Formula, Space group, Case, Method, Result
Ag2Ga2TeS3, #5, -, r2SCAN + SOC, intrinsic electrical conductivity divided by the relaxation time at 900 K 0.0026 ×10¹⁸ per Ω m s
magnesium indium selenide, #82, -, PET-OMat-S+D3(BJ) (machine-learned potential), single-crystal elastic constant C44 23.23 GPa; Poisson's ratio ν_H in the Hill approximation 0.288; isotropic aggregate V_P 3.242 km/s; transverse sound velocity v_t of the polycrystalline aggregate 1.769 km/s; θ_D^el 193.8 K
double perovskite NaLaFeWO6, -, -, r2SCAN+U, hull distance 0.0 meV/atom; mass per unit volume 6.71 g/cm³
O3-sodium cobalt oxide, -, -, r2SCAN+U, heat of formation -1.53 eV/atom
V14MoAl, #65, -, r2SCAN, Mo-site V_zz 6.54 ×10²¹ V/m²; EFG asymmetry parameter η at the Mo site 0.61; magnitude of e²qQ/h at the Mo site 3.48 MHz; maximum molybdenum nuclear quadrupole resonance (NQR) frequency 0.983 MHz; Al-site V_zz -0.46 ×10²¹ V/m²; EFG asymmetry parameter η at the Al site 0.10
C2H10O3S, #14, -, HSE06, calculated band gap 6.43 eV
HfMoN, #129, -, PBEsol, min. optical phonon freq. at Γ (imag. as negative) 123.0 cm^-1
Sr3BiO6, #14, -, r2SCAN, Bi-site V_zz -13.3 ×10²¹ V/m²; EFG asymmetry parameter η at the Bi site 0.65; magnitude of e²qQ/h at the Bi site 136 MHz; maximum bismuth nuclear quadrupole resonance (NQR) frequency 21.9 MHz
Zr2TeS3, #12, holes, HSE06 + SOC, Seebeck coefficient S at T = 600 K and doping concentration 1e+18 cm⁻³ 254 μV K⁻¹; Seebeck coefficient S at T = 600 K and doping concentration 1e+19 cm⁻³ 310 μV K⁻¹; Seebeck coefficient S at T = 600 K and doping concentration 1e+20 cm⁻³ 141 μV K⁻¹
CaY2Pt3, P4/mmm, -, OFR2, DOS within ~0.2 eV of E_F 0.472 states/eV per atom
Ti7Mn8Ga, #221, -, r2SCAN, shear modulus μ 59 GPa; modulus of elasticity in tension 135 GPa
HfGaAl, Cmmm, -, r2SCAN, elastic constant C11 213 GPa; elastic constant C12 65.2 GPa; elastic constant C13 85.1 GPa; elastic constant C22 203 GPa; elastic constant C23 57.5 GPa; elastic constant C33 207 GPa